Computed values

[r2SCAN+U+rVV10] trigonal (NH4)2CrF5·6H2O (P-3c1, No. 165): absolute value of the nuclear quadrupole coupling constant of chromium = 2.09 MHz, highest nuclear quadrupole resonance frequency of chromium = 1.04 MHz, Vzz at the O nucleus = -11.6 ×10²¹ V/m², (Vxx − Vyy)/Vzz at the O site = 0.55, absolute value of the nuclear quadrupole coupling constant of oxygen = 7.18 MHz, highest nuclear quadrupole resonance frequency of oxygen = 2.05 MHz
[r2SCAN meta-GGA] tetragonal TiPd3Zn2 (P4/mmm, No. 123): absolute value of the nuclear quadrupole coupling constant of zinc = 2.72 MHz, highest nuclear quadrupole resonance frequency of zinc = 0.815 MHz
[r2SCAN meta-GGA] orthorhombic Hf2ZrIrAu2Ga3 (Amm2, No. 38): absolute value of the nuclear quadrupole coupling constant of zirconium = 21.5 MHz, highest nuclear quadrupole resonance frequency of zirconium = 6.26 MHz
[r2SCAN meta-GGA] orthorhombic K2Be(C2O4)2 (potassium beryllium oxalate) (Pnma, No. 62): absolute value of the nuclear quadrupole coupling constant of beryllium = 0.321 MHz, highest nuclear quadrupole resonance frequency of beryllium = 0.161 MHz
[r2SCAN meta-GGA] monoclinic Rb2NaCo(CN)6 (P21/c, No. 14): absolute value of the nuclear quadrupole coupling constant of sodium = 0.445 MHz, highest nuclear quadrupole resonance frequency of sodium = 0.246 MHz, Vzz at the Co nucleus = -0.36 ×10²¹ V/m², (Vxx − Vyy)/Vzz at the Co site = 0.25, absolute value of the nuclear quadrupole coupling constant of cobalt = 3.67 MHz, highest nuclear quadrupole resonance frequency of cobalt = 0.781 MHz
[r2SCAN meta-GGA] orthorhombic Ca2LaRh2 (Immm, No. 71): absolute value of the nuclear quadrupole coupling constant of lanthanum = 26.4 MHz, highest nuclear quadrupole resonance frequency of lanthanum = 5.46 MHz, Vzz at the Rh nucleus = 8.22 ×10²¹ V/m², (Vxx − Vyy)/Vzz at the Rh site = 0.47
[r2SCAN+rVV10] trigonal CsDyGeI6 (P312, No. 149): absolute value of the nuclear quadrupole coupling constant of germanium = 3.05 MHz, highest nuclear quadrupole resonance frequency of germanium = 0.509 MHz, Vzz at the I nucleus = -20.5 ×10²¹ V/m², (Vxx − Vyy)/Vzz at the I site = 0.79, absolute value of the nuclear quadrupole coupling constant of iodine = 341 MHz, highest nuclear quadrupole resonance frequency of iodine = 93.2 MHz
[r2SCAN meta-GGA] rhombohedral Li7N2H (R-3m, No. 166): absolute value of the nuclear quadrupole coupling constant of hydrogen = 0.0051 MHz, highest nuclear quadrupole resonance frequency of hydrogen = 0.0039 MHz
[r2SCAN meta-GGA] monoclinic Na3MnSb2Se6 (C2/m, No. 12): absolute value of the nuclear quadrupole coupling constant of antimony = 8.26 MHz, highest nuclear quadrupole resonance frequency of antimony = 2.45 MHz
[r2SCAN meta-GGA] tetragonal Ti2Ni5Cu (I4/mmm, No. 139): absolute value of the nuclear quadrupole coupling constant of copper = 9.15 MHz, highest nuclear quadrupole resonance frequency of copper = 4.57 MHz
[r2SCAN meta-GGA] cubic Sr2AlRuO6 (Fm-3m, No. 225): absolute value of the nuclear quadrupole coupling constant of aluminum = 0.403 MHz, highest nuclear quadrupole resonance frequency of aluminum = 0.121 MHz, Vzz at the Ru nucleus = -0.179 ×10²¹ V/m², (Vxx − Vyy)/Vzz at the Ru site = 0.00, absolute value of the nuclear quadrupole coupling constant of ruthenium = 1.99 MHz, highest nuclear quadrupole resonance frequency of ruthenium = 0.596 MHz
[r2SCAN+U] MgNiAu2O6 (C2/c): absolute value of the nuclear quadrupole coupling constant of nickel = 6.75 MHz, highest nuclear quadrupole resonance frequency of nickel = 3.49 MHz
[r2SCAN+rVV10] rhombohedral SrIn8Bi6 (R-3, No. 148): absolute value of the nuclear quadrupole coupling constant of bismuth = 251 MHz, highest nuclear quadrupole resonance frequency of bismuth = 41.7 MHz
[r2SCAN meta-GGA] tetragonal Hf2MnIr (P4/mmm, No. 123): absolute value of the nuclear quadrupole coupling constant of manganese = 26.7 MHz, highest nuclear quadrupole resonance frequency of manganese = 8.02 MHz
[r2SCAN meta-GGA] monoclinic La8In2Al (C2/m, No. 12): absolute value of the nuclear quadrupole coupling constant of aluminum = 5.10 MHz, highest nuclear quadrupole resonance frequency of aluminum = 1.38 MHz
[r2SCAN meta-GGA] trigonal MgPd2Al2 (P-3m1, No. 164): absolute value of the nuclear quadrupole coupling constant of palladium = 57.8 MHz, highest nuclear quadrupole resonance frequency of palladium = 17.4 MHz, Vzz at the Al nucleus = -3.03 ×10²¹ V/m², (Vxx − Vyy)/Vzz at the Al site = 0.00, absolute value of the nuclear quadrupole coupling constant of aluminum = 10.7 MHz, highest nuclear quadrupole resonance frequency of aluminum = 3.22 MHz